First-principles data

According to HSE12s, CsRb4I5 (Immm) has a unit cell volume of 1058 Å³, a number of formula units Z of 2 and a volume per atom of 52.88 Å³. At the r2SCAN meta-GGA level, Hf4Co2In5 (P2/m) shows a unit-cell volume of 218.2 Å³, a number of atoms in the cell of 11 and a volume per atom of 19.84 Å³. According to DFT-LDA, SnB₂O₃F₂ (P31m) has a unit cell volume (Z = 1) of 77.50 Å³. At the MACE-MPA-0+D3(BJ) (machine-learned potential) level, ZrPdGe (Pnma) shows a volume of the unit cell (12 atoms) of 201.4 Å³. According to MACE-MPA-0+D3(BJ) (machine-learned potential), TeSe (C2) (remark: doubtful: it relaxed to a cell whose proportions differ from the given one's by over 8%) has a volume of the conventional unit cell (12 atoms) of 330.2 Å³. At the r2SCAN meta-GGA level, CdHfPd2 (Fm-3m) shows a volume of the conventional unit cell (Z = 4) of 276.6 Å³. According to r2SCAN meta-GGA, ScWN₃ (R3c) has a conventional cell volume (hexagonal axes, 30 atoms) of 346.8 Å³. At the r2SCAN meta-GGA level, MgHfZr₂N (P4/mmm) shows a cell volume (5 atoms) of 91.05 Å³ and a volume per atom of 18.21 Å³. According to HSE06 hybrid DFT, Ti₂VB₂ (P4/mbm) has a cell volume V of 109.4 Å³ and a number of atoms in the cell of 10. At the DFT (PBEsol) level, AgHgAl₂O₄ (P-6m2) shows a volume of the conventional unit cell (Z = 1) of 92.54 Å³. At the DFT (PBE) level, BaZrAl₆ (P4/mmm) shows a unit-cell volume of 167.1 Å³ and a number of formula units Z of 1. At the WC level, LaYTl₂Te₃S (Pm) shows a volume of the conventional unit cell of 262.1 Å³, a number of atoms in the cell of 8 and a volume per atom of 32.76 Å³. According to HSE12, PdPtTe₂ (C2/m) has a cell volume of 171.9 Å³, a number of formula units Z of 2 and a volume per atom of 21.49 Å³. At the r2SCAN meta-GGA level, ellisite (Tl₃AsS₃) shows a volume of the conventional unit cell (hexagonal axes, 21 atoms) of 581.0 Å³. At the DFT (PBEsol) level, CaAlGa3 (I-4m2) shows a cell volume of 195.6 Å³ and a number of atoms in the cell of 10. At the r2SCAN+rVV10 level, CaHgC₄ (P6/mmm) shows a unit cell volume of 169.6 Å³ and a number of atoms in the cell of 12. According to r2SCAN meta-GGA, Er₅NiS₄ (I4/m) has a unit cell volume (Z = 2) of 411.0 Å³. According to r2SCAN meta-GGA, Ba₂Ca₃InAl₅ (P-6m2) has a conventional cell volume (11 atoms) of 311.4 Å³. According to DFT (PBE), Hg₂AuBi (F-43m) has a conventional cell volume (Z = 4) of 395.0 Å³. At the r2SCAN+rVV10 level, AcB2Cl (Immm) shows a unit cell volume (16 atoms) of 289.3 Å³ and a volume per atom of 18.08 Å³. According to r2SCAN+rVV10, KTlSiSe₃ (C2/m) has a cell volume (Z = 4) of 707.5 Å³ and a volume per atom of 29.48 Å³. At the DFT (PBEsol) level, rutile germanium dioxide (P4₂/mnm) shows a volume of the unit cell of 56.55 Å³, a number of formula units Z of 2 and a volume per atom of 9.426 Å³. According to MACE-MPA-0 (machine-learned potential), Be₃Y₂As₄ (P-6m2) has a conventional cell volume (9 atoms) of 198.3 Å³ and a volume per atom of 22.03 Å³. According to rev-vdW-DF2, GeBi₂Sb₂Se₇ (P3m1) has a volume of the unit cell (Z = 1) of 324.9 Å³ and a volume per atom of 27.07 Å³. According to r2SCAN meta-GGA, LuZrCN (P4/mmm) has a volume of the unit cell (Z = 1) of 52.48 Å³. According to r2SCAN+rVV10, GaMo3Te3 (P63/m) has a unit cell volume (Z = 2) of 336.8 Å³. According to r2SCAN+rVV10, 2H-lead iodide has a unit cell volume (3 atoms) of 127.1 Å³ and a volume per atom of 42.35 Å³. According to DFT-LDA, GeS2 (P42/nmc) has a unit cell volume of 125.4 Å³ and a number of atoms in the cell of 6. According to CHGNet 0.3.0 (machine-learned potential), RhPb₂ (I4/mcm) has a volume of the conventional unit cell of 278.3 Å³, a number of formula units Z of 4 and a volume per atom of 23.19 Å³. According to r2SCAN+rVV10, Sc2ZrN (Immm) has a cell volume of 145.6 Å³ and a number of atoms in the cell of 8. According to r2SCAN meta-GGA, CaPtCd (Pnma) has a unit cell volume (12 atoms) of 265.0 Å³ and a volume per atom of 22.08 Å³. At the r2SCAN+rVV10 level, Cd₂InSbTe₂ (Pmn2₁) shows a unit-cell volume of 415.6 Å³ and a number of formula units Z of 2.